Computed values

Within rev-vdW-DF2, orthorhombic Ge₂SSe (space group Pmc2₁) is found to have a volume of the conventional unit cell (8 atoms) of 177.5 Å³ and a volume per atom of 22.19 Å³.

Within DFT (r2SCAN), trigonal Mg₃PtCu₂ (space group P3̄m1) is found to have a unit-cell volume of 183.4 Å³ and a number of atoms in the cell of 12.

orthorhombic Lu₃BS₆ (space group Cmc2₁) was studied in r2SCAN+D3, where its cell volume (Z = 4) equals 800.8 Å³.

cubic PbTiO₃ (space group Pm3̄m) was studied in optB88-vdW, where its volume of the unit cell equals 61.56 Å³ and its number of atoms in the cell equals 5.